DFT results

DFT-PBEsol predicts that AsLi2Se4Tl [I-42m, tetragonal] has an atomic volume of 24.3 A^3/atom.
r²SCAN+rVV10 gives Ba5In2Bi5 [C2/m] a stiffness coefficient c46 of 3.2 GPa.
DFT (r2SCAN) predicts that the (0001) facet of CGd5Ge3 [P63/mcm, hexagonal] has a work function φ of 2.56 eV.
DFT (r2SCAN) predicts that the (001) facet of GaLa2N [Cmcm, orthorhombic] has a work function φ of 2.29 eV.
DFT (r2SCAN) predicts that BaGa12Zn6 [R-3m, rhombohedral] has a real part of the dielectric function at 633 nm of -36 and an imaginary permittivity ε″ at 633 nm of 26.
r²SCAN+rVV10 with HSE06 band edges predicts that CaZn2P2(0001) grown on SrZn2P2(0001) has a band offset VBM(CaZn2P2) − VBM(SrZn2P2) of 0.138 eV and a band offset CBM(CaZn2P2) − CBM(SrZn2P2) of 0.189 eV.
DD-RSH-CAM predicts that germanium-site indium in Ca3Ge4 [P63/m, hexagonal] (6h position, fractional coordinates 0.37, 0.06, 0.25) has an E(0/-) - E_VBM of 0.35 eV and an E_CBM - E(0/-) of 0.24 eV.
r²SCAN with spin–orbit coupling gives holes in AgP3Se6 [C2] (remark: The undoped crystal's own electrons and holes change the coefficient by 10 μV/K or more up to 10¹⁸ per cm³ at 900 K, and the second set's often at heavier doping and lower temperature too. Those values hang on the gap, and on giving electrons and holes the same relaxation time. r2SCAN usually makes a gap too narrow. HSE06 gives these bands a gap of 1.38 eV) a thermoelectric power at 900 K and a carrier density of 1e+18 cm⁻³ of 574 μV K⁻¹, a thermoelectric power at 900 K and a carrier density of 1e+19 cm⁻³ of 452 μV K⁻¹, a thermoelectric power at 900 K and a carrier density of 1e+20 cm⁻³ of 264 μV K⁻¹ and a thermoelectric power at 900 K and a carrier density of 1e+21 cm⁻³ of 114 μV K⁻¹.
r²SCAN+U predicts that Na2O6UV2 [C2/m, monoclinic] has a ΔE_f of -2.61 eV/atom.
DFT (r2SCAN) gives SrPt2O4 [P-1] an average Bader volume per Sr atom of 16.5 Å3, an average Bader volume per Pt atom of 15.2 Å3 and an average Bader volume per O atom of 11.6 Å3.
r²SCAN+rVV10 predicts that PSSb2Y4 [P2/m, monoclinic] has a bulk elastic modulus of 79 GPa.
r²SCAN+rVV10 predicts that Sc4Te5Se [C2/m] has a DOS at the Fermi level of 0.17 per eV per atom.